formula & space group & method & result \\
\hline
ordered W$_{0.5}$Mo$_{0.5}$O$_2$ & Amm2, orthorhombic & r2SCAN+rVV10 & unit cell volume (12 atoms) 137.2 Å³ \\
SrRh$_2$P$_2$ & P3$_2$21, trigonal & HSE12s & volume of the conventional unit cell (15 atoms) 271.0 Å³; volume per atom 18.06 Å³ \\
Ca$_2$BiSbO$_6$ & R3, rhombohedral & r2SCAN & volume of the unit cell (hexagonal axes) 426.3 Å³; number of formula units Z 3 \\
Li3VTe4 & P-43m & r2SCAN & conventional cell volume (8 atoms) 285.1 Å³ \\
ordered Sr$_{0.25}$Ca$_{0.75}$ZrN$_2$ & C2/m, monoclinic & MACE-MPA-0 (machine-learned potential) & volume of the conventional unit cell (32 atoms) 437.7 Å³; volume per atom 13.68 Å³ \\
PdCd & P4/mmm, tetragonal & r2SCAN+rVV10 & unit cell volume 33.24 Å³; number of formula units Z 1; volume per atom 16.62 Å³ \\
Ca$_2$ZnO$_3$ & P$\bar{3}$m1, trigonal & LDA & unit cell volume (Z = 1) 70.11 Å³; volume per atom 11.68 Å³ \\
ordered Ge$_{0.75}$Si$_{0.25}$O$_2$ & R$\bar{3}$, rhombohedral & PET-MAD-S 1.6 (machine-learned potential) & conventional cell volume (hexagonal axes) 298.3 Å³; number of atoms in the cell 36; volume per atom 8.287 Å³ \\
AgZn$_3$ScSe$_5$ & P3m1, trigonal & r2SCAN+rVV10 & unit-cell volume 222.7 Å³; number of atoms in the cell 10 \\
BaSrCa2Bi2O & I4mm & PBEsol+D3 & unit cell volume 400.6 Å³; number of atoms in the cell 14; volume per atom 28.61 Å³ \\
MgMo2O5 & Cmcm & r2SCAN+U & volume of the unit cell 402.6 Å³; number of formula units Z 4; volume per atom 12.58 Å³ \\
Mn$_3$Ir & P6$_3$/mmc, hexagonal & PBEsol & unit cell volume 90.75 Å³; number of formula units Z 2 \\